First-principles data

Compound	Space group	System	Functional	Remark	Thermoelectric power factor S²σ of the paramagnetic phase at 600 K from DMFT [μW/(cm K²)]	Paramagnetic DMFT electronic thermal conductivity at 600 K [W/(m·K)]
Co₂TaLi	#225	double counting: fixed, bands: r2scan, kelvin: 600	r2SCAN+DMFT at 600 K with a fixed double counting	with mostly assumed scattering	0.1	22.9